crystal	space group	case	method	result
Cl3 Ir2 La6 Ru1	C2/m	-	r2SCAN+rVV10	reflectivity for light of wavelength 450 nm 35 %; reflectivity for light of wavelength 550 nm 30 %; reflectivity for light of wavelength 633 nm 35 %; reflectivity for light of wavelength 650 nm 36 %
copper zinc silicon sulfide	Pc	interstitial copper diffusion, ion charge: 1, path: the easiest that leads in all three directions	r2SCAN on a learned potential's paths	activation energy for migration in all three dimensions 0.21 eV